formula  symmetry  method  result
triclinic divanadium trisulfide (V2S3)  P-1  r2SCAN  rms displacement along one axis at 298 K (V) 0.089 Å; rms displacement along one axis at 298 K (S) 0.081 Å
orthorhombic ScNbPd2Sn2  Pmn2_1  r2SCAN  rms displacement along one axis at 298 K (Sc) 0.076 Å; rms displacement along one axis at 298 K (Nb) 0.066 Å; rms displacement along one axis at 298 K (Pd) 0.071 Å; rms displacement along one axis at 298 K (Sn) 0.072 Å
orthorhombic Cs4Mg3H10  Cmce  r2SCAN  rms displacement along one axis at 298 K (Cs) 0.144 Å; rms displacement along one axis at 298 K (Mg) 0.117 Å; rms displacement along one axis at 298 K (H) 0.181 Å
orthorhombic CaMg2Se3  Immm  r2SCAN  rms displacement along one axis at 298 K (Ca) 0.095 Å; rms displacement along one axis at 298 K (Mg) 0.116 Å; rms displacement along one axis at 298 K (Se) 0.093 Å
rhombohedral Ag2Cr3SbS8  R-3m  r2SCAN  rms displacement along one axis at 298 K (Ag) 0.116 Å; rms displacement along one axis at 298 K (Cr) 0.080 Å; rms displacement along one axis at 298 K (Sb) 0.083 Å; rms displacement along one axis at 298 K (S) 0.086 Å
Al2CS  I-42d  r2SCAN  rms displacement along one axis at 298 K (Al) 0.072 Å; rms displacement along one axis at 298 K (C) 0.070 Å; rms displacement along one axis at 298 K (S) 0.070 Å
orthorhombic potassium copper phosphate (KCuPO4)  Cmce  r2SCAN  rms displacement along one axis at 298 K (K) 0.139 Å; rms displacement along one axis at 298 K (Cu) 0.099 Å; rms displacement along one axis at 298 K (P) 0.094 Å; rms displacement along one axis at 298 K (O) 0.121 Å
monoclinic Zr2TiS6  C2/m  r²SCAN+rVV10  rms displacement along one axis at 298 K (Zr) 0.102 Å; rms displacement along one axis at 298 K (Ti) 0.140 Å; rms displacement along one axis at 298 K (S) 0.091 Å
cubic Ga4As3N  P-43m  r2SCAN  rms displacement along one axis at 298 K (Ga) 0.085 Å; rms displacement along one axis at 298 K (As) 0.080 Å; rms displacement along one axis at 298 K (N) 0.079 Å
Ba7Cr(BO3)6  P-1  r²SCAN+U  rms displacement along one axis at 298 K (Ba) 0.101 Å; rms displacement along one axis at 298 K (Cr) 0.075 Å; rms displacement along one axis at 298 K (B) 0.089 Å; rms displacement along one axis at 298 K (O) 0.106 Å
BaVAs2O8  P21/c  r²SCAN+U  rms displacement along one axis at 298 K (Ba) 0.115 Å; rms displacement along one axis at 298 K (V) 0.089 Å; rms displacement along one axis at 298 K (As) 0.086 Å; rms displacement along one axis at 298 K (O) 0.119 Å
hexagonal MnScO3  P6_3cm  r²SCAN+U  rms displacement along one axis at 298 K (Mn) 0.066 Å; rms displacement along one axis at 298 K (Sc) 0.064 Å; rms displacement along one axis at 298 K (O) 0.072 Å